Within DFT (r2SCAN), Hf4MnSb2 (hafnium manganese antimonide) (I4/mcm, No. 140) is found to have a Vzz at the Hf nucleus of 10.7 ×10²¹ V/m², a quadrupole asymmetry parameter for hafnium of 0.49, an abs(CQ) for Hf of 869 MHz, a highest NQR transition frequency for Hf of 182 MHz, a Vzz at the Mn nucleus of 0.88 ×10²¹ V/m² and a quadrupole asymmetry parameter for manganese of 0.00.
the Ca-Au-Al compound Ca2AuAl7 (P-4m2, No. 115) was studied in DFT (r2SCAN), where its Vzz at the Ca nucleus equals 0.81 ×10²¹ V/m², its quadrupole asymmetry parameter for calcium equals 0.04, its abs(CQ) for Ca equals 0.797 MHz and its highest NQR transition frequency for Ca equals 0.171 MHz.
Within r2SCAN+U+rVV10, CsLi2Cu2Br6 (cesium lithium copper bromide) (C2/m, No. 12) is found to have a Vzz at the Cs nucleus of 6.05 ×10²¹ V/m², a quadrupole asymmetry parameter for cesium of 0.72, an abs(CQ) for Cs of 0.502 MHz, a highest NQR transition frequency for Cs of 0.102 MHz, a Vzz at the Li nucleus of 0.03 ×10²¹ V/m² and a Vzz at the Cu nucleus of -8.74 ×10²¹ V/m².
Within DFT (r2SCAN), the Mg-Cu-Au compound Mg8CuAu2 (Immm, No. 71) is found to have a Vzz at the Cu nucleus of 2.07 ×10²¹ V/m², a quadrupole asymmetry parameter for copper of 0.73, an abs(CQ) for Cu of 11.0 MHz and a highest NQR transition frequency for Cu of 5.98 MHz.
Pd2HfGe (palladium hafnium germanide) (Cmcm, No. 63) was studied in DFT (r2SCAN), where its Vzz at the Pd nucleus equals 4.55 ×10²¹ V/m², its quadrupole asymmetry parameter for palladium equals 0.80, its abs(CQ) for Pd equals 72.6 MHz, its highest NQR transition frequency for Pd equals 19.9 MHz, its Vzz at the Hf nucleus equals -7.60 ×10²¹ V/m² and its quadrupole asymmetry parameter for hafnium equals 0.59.
Within DFT (r2SCAN), Zr6CS3 (P21/c) is found to have a Vzz at the C nucleus of -0.38 ×10²¹ V/m² and a quadrupole asymmetry parameter for carbon of 0.72.
Y3Ru2Si4 (yttrium ruthenium silicide) (C2/m, No. 12) was studied in DFT (r2SCAN), where its Vzz at the Ru nucleus equals 4.83 ×10²¹ V/m², its quadrupole asymmetry parameter for ruthenium equals 0.49, its abs(CQ) for Ru equals 53.7 MHz and its highest NQR transition frequency for Ru equals 15.4 MHz.
Sc4CO (Imma, No. 74) was studied in DFT (r2SCAN), where its Vzz at the C nucleus equals -0.57 ×10²¹ V/m², its quadrupole asymmetry parameter for carbon equals 0.38, its Vzz at the O nucleus equals -1.03 ×10²¹ V/m², its quadrupole asymmetry parameter for oxygen equals 0.71, its abs(CQ) for O equals 0.640 MHz and its highest NQR transition frequency for O equals 0.178 MHz.
ReCoB (rhenium cobalt boride) (Pnma, No. 62) was studied in DFT (r2SCAN), where its Vzz at the Re nucleus equals -11.2 ×10²¹ V/m², its quadrupole asymmetry parameter for rhenium equals 0.99, its abs(CQ) for Re equals 524 MHz, its highest NQR transition frequency for Re equals 139 MHz, its Vzz at the Co nucleus equals 2.97 ×10²¹ V/m² and its quadrupole asymmetry parameter for cobalt equals 0.60.
Mg2AlSi2 (magnesium aluminum silicide) (P-1, No. 2) was studied in DFT (r2SCAN), where its Vzz at the Al nucleus equals -1.06 ×10²¹ V/m², its quadrupole asymmetry parameter for aluminum equals 0.53, its abs(CQ) for Al equals 3.76 MHz and its highest NQR transition frequency for Al equals 1.07 MHz.
Ba2TeS (Pmmn, No. 59) was studied in r2SCAN+rVV10, where its Vzz at the Te nucleus equals 2.83 ×10²¹ V/m², its quadrupole asymmetry parameter for tellurium equals 0.46, its Vzz at the S nucleus equals 1.42 ×10²¹ V/m², its quadrupole asymmetry parameter for sulfur equals 0.37, its abs(CQ) for S equals 2.38 MHz and its highest NQR transition frequency for S equals 1.22 MHz.
Within DFT (r2SCAN), SnNb(PO4)2 (C2/m, No. 12) is found to have a Vzz at the P nucleus of -3.29 ×10²¹ V/m² and a quadrupole asymmetry parameter for phosphorus of 0.54.